DFT results

Task: estimate the r2SCAN+rVV10 result for RbAlS₈ [I-4, tetragonal].
Answer: volume of the conventional unit cell (20 atoms) 573.0 Å³